Q: What does r²SCAN give for ScIrH6 in R-3m?
A: The density is 6.64 g cm⁻³, the E_hull (compound itself excluded from the hull) is 101 meV/atom and the atomisation energy per atom is 3.45 eV atom⁻¹.

Q: What does r2SCAN+rVV10 give for HgRb2I4 in P2_1/m, monoclinic?
A: The formation energy relative to the convex hull is 4 meV/atom, the atomisation energy per atom is 2.31 eV atom⁻¹, the density is 4.69 g cm⁻³ and the ΔEf with SOC is -1.129 eV atom⁻¹.